According to r2SCAN, Na11Pt2Au7 in C2/m has a cell volume of 833.6 Å³ and a number of formula units Z of 2.
At the HSE06 level, PdF2 in Pbca shows a cell volume (24 atoms) of 353.5 Å³ and a volume per atom of 14.73 Å³.
At the vdW-DF level, ZrTi2Ni2Si3 in Pm shows a cell volume of 123.2 Å³ and a number of atoms in the cell of 8.
According to PET-OMat-S (machine-learned potential), Hf2Au in I4/mmm has a cell volume of 123.3 Å³ and a number of formula units Z of 2.
At the r2SCAN+rVV10 level, HfNiSi in P4/nmm shows a cell volume of 87.19 Å³ and a number of atoms in the cell of 6.
According to r2SCAN, Rb2In2Se3S in Pm has a cell volume (8 atoms) of 224.5 Å³ and a volume per atom of 28.06 Å³.
According to HSEsol, Mo4ZrN4 in I4/m has a cell volume (18 atoms) of 192.6 Å³.
According to r2SCAN, NaSb3O4I2 in P1 has a cell volume of 231.1 Å³, a number of atoms in the cell of 10 and a volume per atom of 23.11 Å³.
At the MACE-MPA-0 (machine-learned potential) level, Cd6ZrO8 in Fm-3m shows a cell volume of 870.8 Å³ and a number of atoms in the cell of 60.
According to PET-MAD-S 1.6 (machine-learned potential), Ag2SnSeTe2 in Cmc21 has a cell volume (Z = 4) of 760.0 Å³ and a volume per atom of 31.67 Å³.
According to r2SCAN, Zr2MoAu in Fm-3m has a cell volume of 305.0 Å³, a number of formula units Z of 4 and a volume per atom of 19.06 Å³.
At the PBEsol level, BaCuTe2 in P4/nmm shows a cell volume (Z = 2) of 235.1 Å³.
At the r2SCAN level, Fe4Si in I4/m shows a cell volume of 116.1 Å³ and a number of formula units Z of 2.
According to HSE06, Ge2PtS2Te in P3m1 has a cell volume of 118.9 Å³ and a number of formula units Z of 1.
According to r2SCAN+rVV10, AgTe3 in Im-3m has a cell volume of 224.2 Å³, a number of formula units Z of 2 and a volume per atom of 28.02 Å³.
At the PBEsol level, L12 CuAu3 shows a cell volume (Z = 1) of 63.79 Å³.